First-principles data

| Formula | Symmetry | Functional | Result | experiment |
|---|---|---|---|---|
| TaV$_3$Ga$_2$ | #12 | r2SCAN meta-GGA | energy above hull 129 meV/atom; cohesive energy 4.79 eV/atom; states at Fermi level 0.51 per eV per atom; unenhanced Sommerfeld coefficient 7.14 mJ/(mol K²); density 9.00 g/cm³; formation energy with spin-orbit coupling -0.177 eV/atom | - |
| Zr$_5$Ga$_2$C$_3$ | #166 | r2SCAN meta-GGA | energy above hull 16 meV/atom; cohesive energy 6.58 eV/atom; states at Fermi level 0.26 per eV per atom; unenhanced Sommerfeld coefficient 6.2 mJ/(mol K²); density 6.46 g/cm³ | - |
| La$_2$PdGa$_7$ | #115 | r2SCAN meta-GGA | energy above hull 24 meV/atom; cohesive energy 3.86 eV/atom; states at Fermi level 0.36 per eV per atom; unenhanced Sommerfeld coefficient 8.6 mJ/(mol K²); density 7.26 g/cm³ | - |
| CrSnS$_2$ | #12 | r2SCAN meta-GGA | energy above hull 39 meV/atom; cohesive energy 3.90 eV/atom; states at Fermi level 0.19 per eV per atom; unenhanced Sommerfeld coefficient 1.76 mJ/(mol K²); density 4.67 g/cm³; formation energy with spin-orbit coupling -0.732 eV/atom | - |
| Ba2ZrO3 | Immm | r2SCAN meta-GGA | energy above hull 121 meV/atom; cohesive energy 5.92 eV/atom; states at Fermi level 0.12 per eV per atom; unenhanced Sommerfeld coefficient 1.74 mJ/(mol K²); density 5.97 g/cm³ | - |
| In2Ga17 | R-3m | r2SCAN meta-GGA | energy above hull 129 meV/atom; cohesive energy 2.66 eV/atom; states at Fermi level 0.38 per eV per atom; unenhanced Sommerfeld coefficient 16.9 mJ/(mol K²); density 6.36 g/cm³ | - |
| Y6Al2N | Fm-3m | r2SCAN meta-GGA | energy above hull 76 meV/atom; cohesive energy 4.70 eV/atom; states at Fermi level 0.84 per eV per atom; unenhanced Sommerfeld coefficient 17.82 mJ/(mol K²); density 4.50 g/cm³ | - |
| Ag$_3$Sc$_3$SnSe$_8$ | #166 | r2SCAN meta-GGA | energy above hull 41 meV/atom; cohesive energy 4.02 eV/atom; states at Fermi level 0.03 per eV per atom; unenhanced Sommerfeld coefficient 1.1 mJ/(mol K²); density 5.72 g/cm³; formation energy with spin-orbit coupling -1.073 eV/atom | - |
| ScPdPtZn | #119 | r2SCAN meta-GGA | energy above hull 14 meV/atom; cohesive energy 4.76 eV/atom; states at Fermi level 0.32 per eV per atom; unenhanced Sommerfeld coefficient 3.04 mJ/(mol K²); density 10.95 g/cm³; formation energy with spin-orbit coupling -0.928 eV/atom | - |
| FePt$_2$Cu | #139 | r2SCAN meta-GGA | energy above hull 0.0 meV/atom; cohesive energy 5.31 eV/atom; states at Fermi level 0.40 per eV per atom; unenhanced Sommerfeld coefficient 3.80 mJ/(mol K²); density 15.45 g/cm³; formation energy with spin-orbit coupling -0.309 eV/atom | FePt2Cu (tulameenite, P4/mmm): density = 15.21 g/cm³ |
| CaNiIn$_4$ | #51 | r2SCAN meta-GGA | energy above hull 59 meV/atom; cohesive energy 3.06 eV/atom; states at Fermi level 0.37 per eV per atom; unenhanced Sommerfeld coefficient 5.22 mJ/(mol K²); density 6.87 g/cm³ | - |
| Cu3Si | Cmmm | r2SCAN meta-GGA | energy above hull 92 meV/atom; cohesive energy 4.07 eV/atom; states at Fermi level 0.27 per eV per atom; unenhanced Sommerfeld coefficient 2.56 mJ/(mol K²); density 7.77 g/cm³ | - |
| AgZnSn | C2/m | r2SCAN meta-GGA | energy above hull 127 meV/atom; cohesive energy 2.44 eV/atom; states at Fermi level 0.29 per eV per atom; unenhanced Sommerfeld coefficient 2.01 mJ/(mol K²); density 8.04 g/cm³; formation energy with spin-orbit coupling 0.096 eV/atom | - |
| 4Hb-TaSe2 | P63/mmc | r²SCAN+rVV10 | energy above hull 9 meV/atom; cohesive energy 5.51 eV/atom; states at Fermi level 0.44 per eV per atom; unenhanced Sommerfeld coefficient 3.15 mJ/(mol K²); density 8.51 g/cm³; formation energy with spin-orbit coupling -0.927 eV/atom | TaSe2 (α): density = 8.6 g/cm³ |
| ZrFeAs$_2$ | #129 | r2SCAN meta-GGA | energy above hull 35 meV/atom; cohesive energy 4.71 eV/atom; states at Fermi level 0.44 per eV per atom; unenhanced Sommerfeld coefficient 4.20 mJ/(mol K²); density 7.30 g/cm³ | - |
| Sr$_2$SnBi$_4$ | #115 | r²SCAN+rVV10 | energy above hull 80 meV/atom; cohesive energy 3.05 eV/atom; states at Fermi level 0.29 per eV per atom; unenhanced Sommerfeld coefficient 4.69 mJ/(mol K²); density 7.80 g/cm³; formation energy with spin-orbit coupling -0.556 eV/atom | - |